Calculated properties

When Na2Pd3AgIn2 (space group P-4m2) is calculated with r²SCAN, the density is 8.22 g/cm³, the cohesive energy is 3.08 eV/atom and the states at Fermi level is 0.38 per eV per atom.
We ran r²SCAN on Li$_{2}$TaNbO$_{6}$ (space group C2) (remark: doubtful) and found that its hole mass (harmonic mean over directions) is 1.466 m_e.
When ZrO2 (space group P42/nmc) is calculated with PBE, the mean electron mass is 0.81 electron masses.
When ScRh$_{4}$Ir (space group C2/m) is calculated with r²SCAN, the density is 12.36 g/cm³, the energy above competing phases is 93 meV/atom, the cohesive energy is 5.87 eV/atom and the states at Fermi level is 1.13 per eV per atom.